tetragonal AgFOSr (P4/nmm); PBE; volume of the unit cell: 128.2 Å³; number of atoms in the cell: 8
cubic O<sub>2</sub>Se (Fm-3m); rev-vdW-DF2; volume of the unit cell (Z = 4): 130.7 Å³
tetragonal BaMg<sub>12</sub> (I4/mmm); PBEsol; volume of the unit cell (26 atoms): 652.9 Å³
tetragonal AlInP<sub>2</sub> (I-42d); r2SCAN; volume of the unit cell: 366.0 Å³; number of formula units Z: 4
monoclinic AlGa<sub>3</sub>Pt<sub>2</sub>Sc<sub>2</sub> (Cm); r2SCAN; volume of the unit cell (16 atoms): 271.2 Å³; volume per atom: 16.95 Å³
perovskite CrO<sub>3</sub>Sc; r2SCAN (remark: not the ground state); volume of the unit cell: 199.1 Å³; number of atoms in the cell: 20
tetragonal GaLiN<sub>4</sub>Si<sub>2</sub> (I-42m); r2SCAN; volume of the unit cell (Z = 2): 156.0 Å³
AcAl12 (I4/mmm); r2SCAN; volume of the unit cell: 470.6 Å³; number of atoms in the cell: 26
monoclinic MoSi<sub>4</sub>W (C2/m); PBE; volume of the unit cell: 163.6 Å³; number of atoms in the cell: 12
TaW2Ga (Fm-3m); r2SCAN; volume of the unit cell: 255.8 Å³; number of formula units Z: 4
orthorhombic AlNi<sub>5</sub> (Cmmm); HSE06 (remark: doubtful); volume of the unit cell: 134.8 Å³; number of formula units Z: 2
tetragonal F<sub>4</sub>Hf (I4/mmm); optB86b-vdW; volume of the unit cell (10 atoms): 133.4 Å³
L12 AgAu<sub>3</sub> (Pm-3m); PBEsol; volume of the unit cell (Z = 1): 68.31 Å³
monoclinic Cl<sub>5</sub>KPb<sub>2</sub> (P2<sub>1</sub>/c); r2SCANh (remark: it relaxed far from the starting structure); volume of the unit cell (Z = 4): 888.0 Å³
cubic As<sub>3</sub>BiGa<sub>4</sub> (P-43m); PBEsol+D3(BJ); volume of the unit cell (Z = 1): 194.1 Å³
rhombohedral GeSi<sub>10</sub>Sn<sub>3</sub> (R3m); PBEsol; volume of the unit cell (hexagonal axes): 966.4 Å³; number of formula units Z: 3
rhombohedral Lu<sub>2</sub>N<sub>2</sub>Zr (R-3m); HSE06+D3(BJ); volume of the unit cell (hexagonal axes): 229.0 Å³; number of formula units Z: 3
hexagonal BaO<sub>4</sub>Pb<sub>3</sub> (P-62c); r2SCAN+rVV10; volume of the unit cell: 324.5 Å³; number of atoms in the cell: 16; volume per atom: 20.28 Å³
monoclinic GeN<sub>8</sub>Si<sub>5</sub> (Cc); PBEsol; volume of the unit cell: 605.4 Å³; number of atoms in the cell: 56; volume per atom: 10.81 Å³
monoclinic Co<sub>2</sub>Mn<sub>7</sub>N<sub>9</sub> (C2/m); r2SCAN; volume of the unit cell: 318.2 Å³; number of formula units Z: 2; volume per atom: 8.840 Å³
bcc Na; HSE06; volume of the unit cell (2 atoms): 75.34 Å³; volume per atom: 37.67 Å³
orthorhombic AlGa<sub>2</sub>InP<sub>4</sub> (Pmm2); vdW-DF3-opt2; volume of the unit cell (8 atoms): 174.1 Å³
27H-CSi; r2SCAN+D4; volume of the unit cell: 554.2 Å³; number of atoms in the cell: 54
monoclinic Br<sub>7</sub>Cl<sub>3</sub>Mn<sub>4</sub> (Cm); r2SCAN+rVV10; volume of the unit cell: 720.7 Å³; number of formula units Z: 2; volume per atom: 25.74 Å³